Calculated properties

| Compound | Symmetry | Functional | Result |
|---|---|---|---|
| Cs<sub>2</sub>F<sub>6</sub>InNa | Fm-3m | PET-OMAD-S (machine-learned potential) | volume of the conventional unit cell (Z = 4) 700.4 Å³; volume per atom 17.51 Å³ |
| Ge<sub>2</sub>IrNi | Pmn2<sub>1</sub> | r²SCAN | unit cell volume 116.7 Å³; number of atoms in the cell 8; volume per atom 14.59 Å³ |
| L12 PbPt<sub>3</sub> | Pm-3m | BEEF-vdW | unit-cell volume 72.15 Å³; number of formula units Z 1; volume per atom 18.04 Å³ |
| AsBiS<sub>3</sub> | Pna2<sub>1</sub> | r²SCAN | unit cell volume 525.2 Å³; number of atoms in the cell 20 |
| ZnMnSe2 | I-42d | r²SCAN | unit cell volume 381.3 Å³; number of atoms in the cell 16; volume per atom 23.83 Å³ |
| Cu<sub>7</sub>Ni | R-3m | r²SCAN | conventional cell volume (hexagonal axes) 270.5 Å³; number of formula units Z 3 |
| Ti4C3Si | Pmm2 | HISS+SOC | volume of the unit cell 96.78 Å³; number of atoms in the cell 8 |
| hexagonal diamond silicon | P6<sub>3</sub>/mmc | r²SCAN | conventional cell volume (4 atoms) 80.46 Å³ |